Computed values

With DFT-r2SCAN, we obtain for Au2Cu9Ge (space group P4/mmm) a volume of the conventional unit cell (12 atoms) of 153.8 Å³ and a volume per atom of 12.82 Å³.

Calculations on CuIrMoW (space group Pmmm) with DFT (LDA) yield a unit-cell volume of 55.42 Å³ and a number of formula units Z of 1.

Calculations on NiMnAs (space group F-43m) with DFT-r2SCAN yield a unit cell volume of 176.3 Å³ and a number of formula units Z of 4.

With DFT-r2SCAN, we obtain for Ti8C2N3 (space group C2/m) a unit cell volume (26 atoms) of 309.1 Å³.